InK2CsO3 (C2/m, No. 12); r2SCAN; volume of the unit cell (28 atoms): 611.0 Å³